First-principles data

BiIn$_{6}$Mg$_{5}$ (space group Immm, No. 71)
functional: DFT-r2SCAN
volume of the unit cell: 574.8 Å³
number of atoms in the cell: 24

SnSiO$_{4}$ (space group C2, No. 5)
functional: MACE-MPA-0 (machine-learned potential)
cell volume (24 atoms): 450.1 Å³

Mg2PdO4 (space group Cmmm)
functional: SCAN+rVV10
volume of the conventional unit cell: 148.9 Å³
number of atoms in the cell: 14
volume per atom: 10.63 Å³

LiSeO$_{2}$F (space group P2$_{1}$/m, No. 11)
functional: vdW-DF-cx
unit-cell volume (10 atoms): 135.4 Å³
volume per atom: 13.54 Å³

cristobalite-type BAsO$_{4}$
functional: DFT-PBEsol
unit cell volume: 139.3 Å³
number of formula units Z: 2

Ag$_{4}$NaSb$_{2}$ (space group R-3m, No. 166)
functional: DFT-PBEsol
volume of the conventional unit cell (hexagonal axes, Z = 3): 459.5 Å³
volume per atom: 21.88 Å³

V (space group Im-3m, No. 229)
functional: MEAM (force field)
conventional cell volume (2 atoms): 27.85 Å³

Mn3BiN (space group P-4m2)
functional: DFT-r2SCAN
unit cell volume (Z = 1): 78.35 Å³
volume per atom: 15.67 Å³

BePb$_{3}$SSe$_{3}$ (space group Cm, No. 8)
functional: MACE-MPA-0 (machine-learned potential)
unit-cell volume (16 atoms): 458.6 Å³
volume per atom: 28.67 Å³

vacancy-ordered double perovskite Cs2SnCl6 (space group Fm-3m)
functional: DFT-PBE
cell volume V (Z = 4): 1237 Å³

TaHfTh$_{2}$Sb$_{2}$ (space group P-4m2, No. 115)
functional: DFT-r2SCAN
unit cell volume: 155.6 Å³
number of formula units Z: 1
volume per atom: 25.93 Å³

Zn$_{5}$S$_{2}$SeTe$_{2}$ (space group I-4m2, No. 119)
functional: MACE-MPA-0 (machine-learned potential)
conventional cell volume (20 atoms): 491.7 Å³

hexagonal La$_{2}$O$_{2}$S
functional: PET-OMat-S+D3(BJ) (machine-learned potential)
volume of the unit cell: 97.05 Å³
number of formula units Z: 1

GaMg$_{31}$Ge$_{16}$ (space group I-43m, No. 217)
functional: B3LYP
unit cell volume: 2114 Å³
number of formula units Z: 2
volume per atom: 22.02 Å³

PdNa$_{2}$Cl$_{4}$ (space group P4/m, No. 83)
functional: DFT-r2SCAN
conventional cell volume (7 atoms): 170.2 Å³

BiCaO$_{2}$I (space group I4mm, No. 107)
functional: DFT-r2SCAN
unit cell volume: 215.5 Å³
number of formula units Z: 2

Sn$_{2}$ZnAu$_{3}$Sc$_{3}$ (space group Amm2, No. 38)
functional: DFT-PBEsol
unit cell volume: 350.5 Å³
number of formula units Z: 2

V$_{4}$KO$_{10}$ (space group Cmcm, No. 63)
functional: B3LYP
volume of the conventional unit cell: 845.4 Å³
number of atoms in the cell: 60
volume per atom: 14.09 Å³

SrCaTiFeO6 (space group F-43m)
functional: PET-OMat-S (machine-learned potential)
cell volume (Z = 4): 475.5 Å³
volume per atom: 11.89 Å³

Sn$_{4}$La$_{3}$Sr$_{2}$ (space group P2$_{1}$/c, No. 14)
functional: DFT-r2SCAN
unit cell volume (Z = 2): 627.7 Å³

ScCuTlF$_{6}$ (space group C2, No. 5)
functional: r2SCAN+U
volume of the conventional unit cell: 308.2 Å³
number of formula units Z: 2

KCsS$_{2}$ (space group Imm2, No. 44)
functional: GAM
cell volume V: 319.3 Å³
number of formula units Z: 2

YInGa2O6 (space group P-3m1)
functional: DFT-PBEsol
cell volume (10 atoms): 119.0 Å³

Sn$_{4}$Rh$_{3}$ (space group P-1, No. 2)
functional: DFT-r2SCAN
unit cell volume (Z = 1): 139.7 Å³

ZnMnCl$_{2}$ (space group C2/m, No. 12)
functional: DFT-PBEsol
cell volume V: 193.9 Å³
number of atoms in the cell: 8

orthopyroxene MnGeO$_{3}$
functional: RPBE
unit-cell volume: 1072 Å³
number of formula units Z: 16

GeSi2As3 (space group C2/m)
functional: r2SCAN+rVV10
conventional cell volume (24 atoms): 555.8 Å³

Ti$_{2}$Ce$_{2}$O$_{7}$ pyrochlore
functional: r2SCAN+U
volume of the unit cell (88 atoms): 1115 Å³
volume per atom: 12.67 Å³

C$_{10}$H$_{12}$N$_{2}$O$_{8}$S$_{2}$ (space group P-1, No. 2)
functional: r2SCAN+rVV10
unit cell volume (Z = 1): 341.5 Å³
volume per atom: 10.04 Å³

MnPt2 (space group I41/amd)
functional: DFT-PBEsol
conventional cell volume: 344.3 Å³
number of formula units Z: 8

Ag$_{4}$Ti (space group Immm, No. 71)
functional: DFT-HSE06
cell volume (Z = 2): 172.3 Å³

Bi$_{2}$Ta$_{16}$HfK (space group P4mm, No. 99)
functional: r2SCAN+rVV10
cell volume: 395.4 Å³
number of atoms in the cell: 20